Pd2ScZr (Cmcm)
functional: r²SCAN
electrons per atom (filled shells, Sc 3d): 1.7
band centre from the Fermi level (filled shells, Sc 3d): -2.50 eV
electrons per atom (filled shells, Zr 4d): 2.9
band centre from the Fermi level (filled shells, Zr 4d): -2.42 eV
electrons per atom (filled shells, Pd 4d): 9.2
band centre from the Fermi level (filled shells, Pd 4d): -3.91 eV

Ga3NiZr2 (Cm)
functional: r²SCAN
electrons per atom (filled shells, Zr 4d): 3.1
band centre from the Fermi level (filled shells, Zr 4d): -1.99 eV
electrons per atom (filled shells, Ni 3d): 8.8
band centre from the Fermi level (filled shells, Ni 3d): -1.94 eV
electrons per atom (filled shells, Ga 4s): 1.0
band centre from the Fermi level (filled shells, Ga 4s): -7.04 eV